Simulation summary

Compound	Space group	Functional	Remark	Result
Li4Ge2S3O3	P1	PBEsol	-	cell volume V (12 atoms) 172.5 Å³
triclinic Ir4P5N3	P1	LDA	-	cell volume V 150.5 Å³; number of formula units Z 1; volume per atom 12.54 Å³
Fe2Al2Si3	Cmcm	r2SCAN	-	cell volume V 708.4 Å³; number of formula units Z 8
C15 NpNi2	-	SOGGA11	doubtful: the cell isn't fully relaxed	cell volume V 326.7 Å³; number of atoms in the cell 24
Mn5Co8Al3	C2/m	r2SCAN	-	cell volume V 372.5 Å³; number of formula units Z 2
rhombohedral YTaN2	R-3m	PET-OMAD-S (machine-learned potential)	-	cell volume V (hexagonal axes, 12 atoms) 143.2 Å³
tetragonal HfNi5Al4	P4/mmm	PBEsol	-	cell volume V 124.4 Å³; number of formula units Z 1
rutile hafnium oxide	P42/mnm	LDA	-	cell volume V 73.15 Å³; number of formula units Z 2
beta-zinc oxalate	-	r2SCAN	-	cell volume V 145.5 Å³; number of atoms in the cell 14
stannite Cu2CdGeSe4	I-42m	HSE06	-	cell volume V (Z = 2) 374.6 Å³; volume per atom 23.41 Å³
rhombohedral Lu6WO12	R-3	r2SCAN	-	cell volume V (hexagonal axes) 727.9 Å³; number of formula units Z 3; volume per atom 12.77 Å³
tetragonal PrSbTe	P4/nmm	r²SCAN+rVV10	-	cell volume V (Z = 2) 181.4 Å³
tetragonal VPd6In	P4/mmm	MACE-MPA-0 (machine-learned potential)	-	cell volume V (Z = 1) 125.6 Å³; volume per atom 15.70 Å³
orthorhombic Tl2ClBr	Amm2	PBEsol	-	cell volume V 245.1 Å³; number of formula units Z 2
Sc3Zn2Si4	C2/m	r2SCAN	-	cell volume V (Z = 2) 301.6 Å³
MgTe	F-43m	r²SCAN+rVV10	-	cell volume V 266.9 Å³; number of formula units Z 4